ZnSc$_{2}$S$_{4}$ thiospinel, Zn antisite on the Sc site ($\mathrm{Zn_{Sc}}$) / HSE06 hybrid DFT / transition level (+/−) above E$_{v}$: 0.27 eV / transition level (+/−) below E$_{c}$: 1.30 eV
BaYCuTe$_{3}$ [No. 63], Cu vacancy ($\mathrm{V_{Cu}}$) / DD-RSH-CAM / acceptor level (0/−) above E$_{v}$: 0.02 eV / acceptor level (0/−) below E$_{c}$: 1.34 eV
silver gallium germanium sulfide (AgGaGeS$_{4}$) [No. 82], Mg dopant on a Ga site ($\mathrm{Mg_{Ga}}$) / r²SCAN with HSE06 band edges (remark: further charges may be stable) / acceptor level (0/−) above E$_{v}$: 0.56 eV / acceptor level (0/−) below E$_{c}$: 2.51 eV
diamond (carbon), complex formed by a C self-interstitial and a substitutional P atom ($\mathrm{C_{i}}$–$\mathrm{P_{C}}$) / r2SCAN meta-GGA (remark: P_C–C_i(+1) is lower with its parts further apart; the host may rearrange around P_C–C_i(-1)) / transition level (+/−) above E$_{v}$: 1.68 eV
InAlP$_{2}$ [No. 115], P antisite on the In site ($\mathrm{P_{In}}$) / r²SCAN with HSE06 band edges / double donor level (2+/+) above E$_{v}$: 0.97 eV / double donor level (2+/+) below E$_{c}$: 1.30 eV / donor level (+/0) above E$_{v}$: 1.29 eV / donor level (+/0) below E$_{c}$: 0.98 eV / acceptor level (0/−) above E$_{v}$: 1.80 eV / acceptor level (0/−) below E$_{c}$: 0.48 eV
barium zinc fluoride (BaZnF$_{4}$) [No. 36], Zn self-interstitial ($\mathrm{Zn_{i}}$) / HSE06 hybrid DFT (remark: further charges may be stable) / transition level (2+/0) above E$_{v}$: 5.20 eV / transition level (2+/0) below E$_{c}$: 1.94 eV
indium gallium zinc oxide (InGaZnO$_{4}$) [No. 10], complex formed by a N dopant on an O site and an Al dopant on a Ga site ($\mathrm{N_{O}}$–$\mathrm{Al_{Ga}}$), alloy in an ordered configuration / PBE0 (remark: Al_Ga–N_O(+4) has rearranged away from the named sites; Al_Ga–N_O(+4) may not be converged) / transition level (4+/2+) above E$_{v}$: 1.45 eV
barium diselenide (BaSe$_{2}$) [No. 15], I dopant on a Se site ($\mathrm{I_{Se}}$) / HSE06 hybrid DFT / transition level (+/−) above E$_{v}$: 0.86 eV / transition level (+/−) below E$_{c}$: 0.78 eV
BaSi$_{2}$P$_{2}$ [No. 105], P vacancy ($\mathrm{V_{P}}$) / DD-RSH-CAM / donor level (+/0) above E$_{v}$: 0.59 eV / donor level (+/0) below E$_{c}$: 0.73 eV / acceptor level (0/−) above E$_{v}$: 0.84 eV / acceptor level (0/−) below E$_{c}$: 0.48 eV
LiGaSi$_{2}$O$_{6}$ clinopyroxene [No. 15], N dopant on an O site ($\mathrm{N_{O}}$), crystallographic site 8f, atomic coordinates (0.11, 0.42, 0.14) / HSE06 hybrid DFT (remark: The perfect crystal gains by a distortion that a defect or a carrier set off in another calculation, so it is probably unstable at 0 K, and these numbers are for the undistorted form) / donor level (+/0) above E$_{v}$: 0.92 eV / donor level (+/0) below E$_{c}$: 5.60 eV / acceptor level (0/−) above E$_{v}$: 2.54 eV / acceptor level (0/−) below E$_{c}$: 3.97 eV
Al$_{2}$BiSb [No. 122], Bi vacancy ($\mathrm{V_{Bi}}$) / HSE06 hybrid DFT / triple acceptor level (2−/3−) above E$_{v}$: 0.79 eV / triple acceptor level (2−/3−) below E$_{c}$: 0.47 eV
BaSi$_{6}$ON$_{8}$ [No. 44], O vacancy ($\mathrm{V_{O}}$) / DD-RSH-CAM / acceptor level (0/−) above E$_{v}$: 5.49 eV / acceptor level (0/−) below E$_{c}$: 1.24 eV / double acceptor level (−/2−) above E$_{v}$: 5.71 eV / double acceptor level (−/2−) below E$_{c}$: 1.02 eV
3C-carborundum, Ni interstitial ($\mathrm{Ni_{i}}$) / r²SCAN with HSE06 band edges (remark: further charges may be stable) / double donor level (2+/+) above E$_{v}$: 0.18 eV / double donor level (2+/+) below E$_{c}$: 2.05 eV / donor level (+/0) above E$_{v}$: 0.69 eV / donor level (+/0) below E$_{c}$: 1.54 eV
BiInS$_{3}$ [No. 11], Sn dopant on an In site ($\mathrm{Sn_{In}}$) / r²SCAN+rVV10 with HSE06 band edges (remark: further charges may be stable) / transition level (+/−) above E$_{v}$: 1.46 eV / transition level (+/−) below E$_{c}$: 0.51 eV
zirconium(IV) fluoride (ZrF$_{4}$) [No. 14], Sb dopant on a Zr site ($\mathrm{Sb_{Zr}}$) / HSE06 hybrid DFT / transition level (+/−) above E$_{v}$: 4.31 eV / transition level (+/−) below E$_{c}$: 3.53 eV
lanthanum disulphide (LaS$_{2}$) [No. 62], S vacancy ($\mathrm{V_{S}}$), Wyckoff site 4c, atomic coordinates 0.39, 0.25, 0.14 / HSE06 hybrid DFT / transition level (2+/0) above E$_{v}$: 0.41 eV / transition level (2+/0) below E$_{c}$: 0.90 eV
RbPt2S3 [R-3m], Cl on S's site / r²SCAN with HSE06 band edges / donor level (+/0) above E$_{v}$: 1.19 eV / donor level (+/0) below E$_{c}$: 0.98 eV / acceptor level (0/−) above E$_{v}$: 1.84 eV / acceptor level (0/−) below E$_{c}$: 0.33 eV
Nb$_{2}$Pd$_{3}$Se$_{8}$ [No. 55], Ti dopant on a Nb site ($\mathrm{Ti_{Nb}}$) / r²SCAN with HSE06 band edges / acceptor level (0/−) above E$_{v}$: 0.09 eV / acceptor level (0/−) below E$_{c}$: 0.91 eV
tetragonal yttrium oxide fluoride, Y self-interstitial ($\mathrm{Y_{i}}$) / DD-RSH-CAM / acceptor level (0/−) above E$_{v}$: 7.39 eV / acceptor level (0/−) below E$_{c}$: 1.02 eV
YBiSe3 [P21/m], Bi vacancy / r²SCAN+rVV10 with HSE06 band edges / transition level (+/−) above E$_{v}$: 0.65 eV / transition level (+/−) below E$_{c}$: 1.27 eV / transition level (−/3−) above E$_{v}$: 0.87 eV / transition level (−/3−) below E$_{c}$: 1.05 eV
Ca2Mg(PO4)2·2H2O [P-1], interstitial O / HSE06 hybrid DFT / donor level (+/0) above E$_{v}$: 0.79 eV / donor level (+/0) below E$_{c}$: 6.69 eV / transition level (0/2−) above E$_{v}$: 3.56 eV / transition level (0/2−) below E$_{c}$: 3.92 eV
Cd$_{4}$TeSe$_{2}$S [No. 121], Cd vacancy ($\mathrm{V_{Cd}}$) / HSE06 hybrid DFT / transition level (2+/0) above E$_{v}$: 0.50 eV / transition level (2+/0) below E$_{c}$: 1.05 eV / transition level (0/2−) above E$_{v}$: 0.88 eV / transition level (0/2−) below E$_{c}$: 0.68 eV
CuGaSeS [I212121], Fe on Cu's site / HSE06 hybrid DFT / donor level (+/0) above E$_{v}$: 1.23 eV / donor level (+/0) below E$_{c}$: 0.51 eV
wurtzite-derived zinc silicon nitride, H interstitial ($\mathrm{H_{i}}$) / r²SCAN with HSE06 band edges / transition level (+/−) above E$_{v}$: 3.49 eV / transition level (+/−) below E$_{c}$: 1.36 eV
sphalerite zinc monoselenide, complex formed by a H interstitial and a Se vacancy ($\mathrm{H_{i}}$–$\mathrm{V_{Se}}$) / HSE06 hybrid DFT (remark: at or just beyond a band edge in HSE06) / transition level (3+/+) above E$_{v}$: 0.00 eV / transition level (3+/+) below E$_{c}$: 2.41 eV
Ba$_{2}$ScSbO$_{6}$ [No. 225], Sc vacancy ($\mathrm{V_{Sc}}$) / HSE06 hybrid DFT (remark: further charges may be stable) / triple donor level (3+/2+) above E$_{v}$: 0.35 eV / triple donor level (3+/2+) below E$_{c}$: 4.99 eV / double donor level (2+/+) above E$_{v}$: 1.03 eV / double donor level (2+/+) below E$_{c}$: 4.31 eV / donor level (+/0) above E$_{v}$: 1.08 eV / donor level (+/0) below E$_{c}$: 4.26 eV
HfZrO4 [Pc], W on Hf's site next to a vacancy of Zr, an ordered alloy / PBE0 (remark: a level of W_Hf–v_Zr may be missing) / transition level (0/2−) above E$_{v}$: 2.02 eV / triple acceptor level (2−/3−) above E$_{v}$: 4.08 eV / transition level (3−/4−) above E$_{v}$: 4.78 eV
Sr$_{2}$GaSiP [No. 11], P antisite on the Si site ($\mathrm{P_{Si}}$) / r²SCAN+rVV10 with HSE06 band edges (remark: further charges may be stable) / donor level (+/0) above E$_{v}$: 0.43 eV / donor level (+/0) below E$_{c}$: 0.01 eV
bixbyite indium sesquioxide [No. 206], complex formed by an In vacancy and a Sn dopant on an In site ($\mathrm{V_{In}}$–$\mathrm{Sn_{In}}$) / PBE0 (remark: the host may rearrange around Sn_In–v_In(+1)) / transition level (+/2−) above E$_{v}$: 2.21 eV
K$_{8}$At$_{5}$Br$_{3}$ [No. 166], Ba dopant on a K site ($\mathrm{Ba_{K}}$), Wyckoff site 6c, atomic coordinates 0, 0, 0.26 / HSE06 hybrid DFT / donor level (+/0) above E$_{v}$: 3.85 eV / donor level (+/0) below E$_{c}$: 0.16 eV
benitoite-type KMgP$_{3}$O$_{9}$, C dopant on an O site ($\mathrm{C_{O}}$), 12l Wyckoff site, x = 0.07, y = 0.41, z = 0.12 / r²SCAN with HSE06 band edges / acceptor level (0/−) above E$_{v}$: 3.17 eV / acceptor level (0/−) below E$_{c}$: 3.85 eV / double acceptor level (−/2−) above E$_{v}$: 4.03 eV / double acceptor level (−/2−) below E$_{c}$: 2.98 eV
B$_{2}$CS [No. 122], N dopant on a S site ($\mathrm{N_{S}}$) / HSE06 hybrid DFT / acceptor level (0/−) above E$_{v}$: 0.07 eV / acceptor level (0/−) below E$_{c}$: 2.15 eV